First-principles data

the study of adsorption in HSE06+D4 (starting from r²SCAN's structures) gives the (010) surface of eta2-CuAl a sulfur adsorption energy E_ads at the HSE06-D4 level of -1.97 eV.